crystal	space group	case	theory	result
B8 AlAs	-	S at the As position, with 8.33% sulfur	revTPSS	density of states within about 0.4 eV of the Fermi level 0.137 states/eV per atom
tetragonal ReNi4	No. 87	-	DFT (PBEsol)	density of states within about 0.4 eV of the Fermi level 0.872 states/eV per atom
tetragonal Fe3AlSi2	No. 123	-	TPSS	density of states within about 0.4 eV of the Fermi level 0.620 states/eV per atom
TiRhPtZn	I-4m2	Mn substituting for Rh, 20% Mn	DFT (r2SCAN)	density of states within about 0.4 eV of the Fermi level 0.408 states/eV per atom; spin polarisation near the Fermi level -10.47 %; net spin moment of the cell 3.108 μB; largest spin moment on one atom 3.764 μB
Ag14GaSn	Amm2	neutral Ag vacancy (site 6 of 7), 32-atom cell	DFT (LDA)	density of states within about 0.4 eV of the Fermi level 0.290 states/eV per atom
hexagonal Y3Rh3In2	No. 193	-	OFR2	density of states within about 0.4 eV of the Fermi level 0.647 states/eV per atom
Ca4AgAu3P4	Imm2	-	hybrid DFT (HSE06)	density of states within about 0.4 eV of the Fermi level 0.052 states/eV per atom; energy of mixing from CaAuP and CaAgP in the P63/mmc structure 2.692 meV/atom
cubic Ag3AuIn8	No. 221	-	DFT (r2SCAN)	density of states within about 0.4 eV of the Fermi level 0.343 states/eV per atom; shear modulus (Hill average) 14.31 GPa; Young's modulus (Hill average) 39.65 GPa; highest zone-centre vibration of the computed cell 149.7 cm⁻¹; energy of mixing from AuIn2 and AgIn2 in the Fm-3m structure 0.704 meV/atom; Poisson's ratio (Hill average) 0.385
trigonal AlNbCN	No. 156	Hf at the Nb position (next to 1 C and 4 N), 1 in every 12 substituted	HSEsol	density of states within about 0.4 eV of the Fermi level 0.130 states/eV per atom
tetragonal Co4Si	No. 87	antiferromagnetic order between adjacent (001) planes	PBEsol+SOC	density of states within about 0.4 eV of the Fermi level 1.561 states/eV per atom; largest spin moment on one atom 0.000 μB
monoclinic Ni3GeS2Se2	No. 5	Au at the Ni position (site 2 of 2), 1 in every 12 substituted	BEEF-vdW	density of states within about 0.4 eV of the Fermi level 0.780 states/eV per atom
monoclinic CoVS3	No. 11	-	r2SCAN+rVV10	density of states within about 0.4 eV of the Fermi level 0.451 states/eV per atom